| Crystal | Symmetry | System | Functional | Result |
|---|---|---|---|---|
| Ba$_2$Pb$_3$O$_8$ | C2/m, #12 | temperature: 300 | Boltzmann equation in r2SCAN | average lattice thermal conductivity at 300 K from the Boltzmann transport equation with r2SCAN 4.57 W/m·K; smallest eigenvalue of the κ$_L$ tensor at 300 K (r2SCAN-BTE) 3.79 W/m·K; κ$_{ph}$ anisotropy ratio (max/min, 300 K, r2SCAN-BTE) 1.44; ⟨Γ/ω⟩ (phonon BTE, r2SCAN, 300 K) 2.66 %; coherence fraction κ$_C$/(κ$_P$ + κ$_C$) at 300 K from r2SCAN BTE calculations 5.24 % |
| AgScTe$_2$ | P6$_3$mc, #186 | temperature: 300 | Boltzmann equation in r2SCAN | average lattice thermal conductivity at 300 K from the Boltzmann transport equation with r2SCAN 1.16 W/m·K; smallest eigenvalue of the κ$_L$ tensor at 300 K (r2SCAN-BTE) 0.92 W/m·K; κ$_{ph}$ anisotropy ratio (max/min, 300 K, r2SCAN-BTE) 1.38; ⟨Γ/ω⟩ (phonon BTE, r2SCAN, 300 K) 6.86 %; coherence fraction κ$_C$/(κ$_P$ + κ$_C$) at 300 K from r2SCAN BTE calculations 9.32 % |
| Al$_4$Si$_4$C$_7$ | R$\bar{3}$m, #166 | temperature: 300 | Boltzmann equation in r2SCAN | average lattice thermal conductivity at 300 K from the Boltzmann transport equation with r2SCAN 70.48 W/m·K; smallest eigenvalue of the κ$_L$ tensor at 300 K (r2SCAN-BTE) 44.17 W/m·K; κ$_{ph}$ anisotropy ratio (max/min, 300 K, r2SCAN-BTE) 1.89; mode-averaged phonon linewidth normalized by frequency at 300 K with the r2SCAN meta-GGA 0.5 %; wave-like tunneling fraction of the lattice thermal conductivity at 300 K calculated with r2SCAN 1.00 % |
| Pd3SnO8 | P21/c | temperature: 300 | Boltzmann equation in r2SCAN | average lattice thermal conductivity at 300 K from the Boltzmann transport equation with r2SCAN 30.52 W/m·K; smallest eigenvalue of the κ$_L$ tensor at 300 K (r2SCAN-BTE) 26.94 W/m·K; κ$_{ph}$ anisotropy ratio (max/min, 300 K, r2SCAN-BTE) 1.38; ⟨Γ/ω⟩ (phonon BTE, r2SCAN, 300 K) 0.50 %; coherence fraction κ$_C$/(κ$_P$ + κ$_C$) at 300 K from r2SCAN BTE calculations 1.19 % |